First-principles data

Calculations on C₆H₃N₂SBr [P1̄, triclinic] with r2SCAN+rVV10 with HSE06 band edges yield a p type limit above valence band of 1.40 eV and a n type limit below conduction band of 0.69 eV.
With r2SCAN with HSE06 band edges, we obtain for NaLiB₂N₂H₁₀ [P1̄, triclinic] (remark: only lower bounds) a p type limit above valence band of 2.87 eV and a n type limit below conduction band of 0.94 eV.
Calculations on Zn₃TeSe₂ [Cc, monoclinic] with r2SCAN+rVV10 with HSE06 band edges yield a p type limit above valence band of -0.40 eV and a n type limit below conduction band of 0.11 eV.
With r2SCAN with HSE06 band edges, we obtain for Ag2(NO3)Br [Pnma] (remark: only lower bounds; By its imaginary polar vibration the perfect crystal would distort at 0 K, and these numbers are for the undistorted form) a p type limit above valence band of 0.30 eV and a n type limit below conduction band of 1.74 eV.
Calculations on Ca(N3)2 [Fddd] with r2SCAN with HSE06 band edges (remark: only lower bounds) yield a p type limit above valence band of 2.85 eV and a n type limit below conduction band of -0.15 eV.
With r2SCAN+rVV10 with HSE06 band edges, we obtain for Sr₂ZnP₂ [Ibam, orthorhombic] a p type limit above valence band of -0.08 eV and a n type limit below conduction band of 0.25 eV.
Calculations on Cu₂Al₂TeS₃ [C2, monoclinic] with r2SCAN with HSE06 band edges yield a p type limit above valence band of 0.21 eV and a n type limit below conduction band of 1.04 eV.
With r2SCAN with HSE06 band edges, we obtain for 8H-SiC [P63mc] (remark: only lower bounds) a p type limit above valence band of -0.64 eV and a n type limit below conduction band of -1.82 eV.
With r2SCAN with HSE06 band edges, we obtain for MgZn3O4 [Pmn21] a p type limit above valence band of 0.21 eV and a n type limit below conduction band of -1.46 eV.
With r2SCAN+rVV10 with HSE06 band edges, we obtain for ZnSnSbAs [Cc] a p type limit above valence band of -0.42 eV and a n type limit below conduction band of -0.09 eV.
With r2SCAN with HSE06 band edges, we obtain for In₆MoO₁₂ [R3̄, rhombohedral] (remark: only lower bounds) a p type limit above valence band of 2.29 eV and a n type limit below conduction band of 0.39 eV.